DFT results

crystal & space group & functional & calculated E$_g$ (one spin channel) [eV] \\
\hline
rhombohedral Ag$_7$SiF$_{12}$ & #148 & HSE & 2.65 \\
cubic Cu$_6$NiGeS$_8$ & #216 & HSE & 0.51 \\
Ag2NiO3 & P-3m1 & HSE & 2.63 \\
trigonal RbFeTc$_2$O$_8$ & #164 & HSE & 4.21 \\
trigonal Sr$_3$YTi$_2$O$_9$ & #164 & HSE & 4.60 \\
tetragonal PbEuCu$_2$F$_8$ & #97 & HSE & 6.21 \\
cubic Ba$_2$MgNbO$_6$ & #225 & HSE & 5.48 \\
tetragonal Ca$_4$PuTe$_5$ & #139 & HSE & 2.23 \\
monoclinic Ag$_3$PbBr$_2$F$_6$ & #12 & HSE & 1.92 \\
monoclinic RbSrOs$_2$O$_8$ & #12 & HSE & 1.88 \\
tetragonal Sr$_2$FeHfO$_6$ & #123 & HSE & 2.22 \\
Ag3ThI2Cl6 & C2/m & HSE & 3.75 \\
triclinic Sr$_3$La$_2$Co$_4$FeO$_{15}$ & #1 & HSE & 2.24 \\
Cs2Cu3CrF12 & R-3m & HSE & 4.69 \\
monoclinic Sr$_2$ZnSbO$_6$ & #14 & HSE & 4.39 \\
AgV2Cl8 & C2/m & HSE & 4.36 \\
La3Ni2O7 & Cmcm & HSE & 4.17 \\
rhombohedral Ba$_3$Co$_{10}$O$_{17}$ & #166 & HSE & 2.65 \\
rhombohedral Cs$_4$CuP$_2$ & #166 & HSE & 1.87 \\
Mn3PaSe6 & R3 & HSE & 2.76 \\
orthorhombic LaNiO$_3$ & #74 & HSE & 3.74 \\
Cu2MnInSe4 & I-42m & HSE & 2.11 \\
rhombohedral Cs$_2$Mg$_3$ScF$_{12}$ & #166 & HSE & 9.42 \\
orthorhombic SrCa$_3$Ru$_2$O$_8$ & #45 & HSE & 2.64 \\
Cu3Nb(PO4)4 & Pm & HSE & 3.42 \\
trigonal Sr$_3$Mn$_2$WO$_9$ & #164 & HSE & 3.71 \\
trigonal Cs$_3$LiSc$_2$Cl$_9$ & #164 & HSE & 5.70 \\
BaSrMgTaO6 & F-43m & HSE & 6.17 \\
rhombohedral ZnF$_3$ & #167 & HSE & 9.07 \\
trigonal Rb$_3$Cu$_2$MnBr$_8$ & #164 & HSE & 4.33 \\